| Formula | Symmetry | Functional | Plasma frequency [eV] | RMS Fermi velocity [×10⁵ m/s] | Bulk resistivity × electron mean free path [×10⁻¹⁶ Ω m²] | Smallest intraband plasma frequency [eV] | Plasma frequency along the direction where it is highest [eV] | Product of resistivity and electron mean free path along the most favourable axis [×10⁻¹⁶ Ω m²] |
|---|---|---|---|---|---|---|---|---|
| O<sub>2</sub>Pa<sub>2</sub>Se | P-3m1 | r²SCAN | 1.81 | 1.87 | 30.0 | 1.78 | 1.87 | 29.5 |